Computed values

crystal	space group	system	method	remark	formation energy with the Fermi level at midgap [eV]
Ca2Pt3O8	R-3m	La on Ca's site, in equilibrium with the phases into which the crystal would decompose	r2SCAN with HSE06 band edges	further charges may be stable	0.80